CaLaAlO4 (space group I4mm) / r²SCAN / electron Frohlich coupling 2.40 / electron polaron binding 171 meV / electron polaron mass 1.1 m_e / hole Frohlich coupling 3.97 / hole polaron binding 295 meV / mean longitudinal polar phonon 69 meV
ScGaTeO6 (space group P-31c) / r²SCAN / electron Frohlich coupling 2.72 / electron polaron binding 221 meV / electron polaron mass 2.2 m_e / mean longitudinal polar phonon 78 meV
CsSCN (space group Pnma) / r²SCAN+rVV10 and r²SCAN / electron Frohlich coupling 4.47 / electron polaron binding 90 meV / electron polaron mass 3.4 m_e / hole Frohlich coupling 11.6 / mean longitudinal polar phonon 19 meV
scheelite-type RbIO4 / r²SCAN / electron Frohlich coupling 4.20 / electron polaron binding 121 meV / electron polaron mass 2.0 m_e / mean longitudinal polar phonon 27 meV
HoScS3 (space group Pnma) / r²SCAN / electron Frohlich coupling 1.78 / electron polaron binding 74 meV / electron polaron mass 1.7 m_e / hole Frohlich coupling 1.37 / hole polaron binding 57 meV / hole polaron mass 0.79 m_e
La2NTeF (space group I-4m2) / r²SCAN / electron Frohlich coupling 2.24 / electron polaron binding 77 meV / mean longitudinal polar phonon 33 meV
SrHfGe2O7 (space group C2) / r²SCAN / electron Frohlich coupling 2.32 / electron polaron binding 137 meV / electron polaron mass 0.70 m_e / hole Frohlich coupling 5.74 / mean longitudinal polar phonon 57 meV
Li4NCl (space group R-3m) / r²SCAN / electron Frohlich coupling 1.66 / electron polaron binding 100 meV / electron polaron mass 0.61 m_e / hole Frohlich coupling 3.26 / hole polaron binding 193 meV / hole polaron mass 4.5 m_e
Ba2Mg7F18 (space group P-1) / r²SCAN / electron Frohlich coupling 4.31 / electron polaron binding 217 meV / electron polaron mass 1.5 m_e / mean longitudinal polar phonon 47 meV
SrCaMgBi2 (space group Cmc21) / r²SCAN+rVV10 and r²SCAN / electron Frohlich coupling 0.673 / electron polaron binding 12 meV / electron polaron mass 0.32 m_e / hole Frohlich coupling 0.499 / hole polaron binding 9.1 meV / hole polaron mass 0.19 m_e
rynersonite (CaTa2O6) / r²SCAN / electron Frohlich coupling 3.44 / electron polaron binding 279 meV / electron polaron mass 4.0 m_e / hole Frohlich coupling 6.87 / mean longitudinal polar phonon 78 meV
Ga2TiO5 (space group C2/c) / r²SCAN / electron Frohlich coupling 3.61 / electron polaron binding 268 meV / mean longitudinal polar phonon 71 meV
Ag4(SO4)Te (space group P213) / r²SCAN / electron Frohlich coupling 1.06 / electron polaron binding 26 meV / electron polaron mass 0.41 m_e / mean longitudinal polar phonon 24 meV
TiGeO4 (space group Cmmm) / r²SCAN / electron Frohlich coupling 1.79 / electron polaron binding 153 meV / electron polaron mass 0.95 m_e / hole Frohlich coupling 2.81 / hole polaron binding 243 meV / hole polaron mass 3.0 m_e
Na2Lu2B2TeO10 (space group P21/c) / r²SCAN / electron Frohlich coupling 2.62 / electron polaron binding 167 meV / electron polaron mass 1.1 m_e / mean longitudinal polar phonon 61 meV
KBaAsO4 (space group Pnma) / r²SCAN / electron Frohlich coupling 3.47 / electron polaron binding 137 meV / electron polaron mass 0.97 m_e / mean longitudinal polar phonon 38 meV